compound	symmetry	system	functional	result
LaV0.25Rh0.75O3	Pnma	random alloy	r2SCAN+U	mean sizes of spin moments in atomic spheres (V) 1.45 μB
CoCuMnSn	Fm-3m, no. 225	random alloy	r2SCAN meta-GGA	mean sizes of spin moments in atomic spheres (Co) 1.47 μB; mean sizes of spin moments in atomic spheres (Mn) 3.74 μB
LaTi0.875V0.125O3	P2_1/c, no. 14	random alloy	r2SCAN+U	mean sizes of spin moments in atomic spheres (Ti) 0.56 μB; mean sizes of spin moments in atomic spheres (V) 2.04 μB
Cr0.75Ti0.25Rh3	Pm-3m, no. 221	random alloy	r2SCAN meta-GGA	mean sizes of spin moments in atomic spheres (Cr) 2.82 μB; mean sizes of spin moments in atomic spheres (Ti) 0.25 μB
BaCo0.5Mg0.5F4	P1	random alloy	r2SCAN+U	mean sizes of spin moments in atomic spheres (Co) 2.62 μB
V2.5Nb2.5Se4	I4/m, no. 87	random alloy	r2SCAN meta-GGA	mean sizes of spin moments in atomic spheres (V) 1.44 μB; mean sizes of spin moments in atomic spheres (Nb) 0.11 μB
Pt0.254Pd0.746	Fm-3m, no. 225	random alloy	r2SCAN meta-GGA	mean sizes of spin moments in atomic spheres (Pd) 0.41 μB; mean sizes of spin moments in atomic spheres (Pt) 0.49 μB